DFT results

* triclinic Tl3SbS4 (1-10) (space group P-1), Tl termination above Tl and S: r2SCAN+rVV10 surface energy 0.28 J/m2